At the r2SCAN meta-GGA level, HfAgGe (I4/mmm, tetragonal) shows a volume of the conventional unit cell of 216.7 Å³ and a number of formula units Z of 4. At the r2SCAN meta-GGA level, Nb₅C₄N (P3̄m1, trigonal) shows a volume of the conventional unit cell (Z = 1) of 111.3 Å³.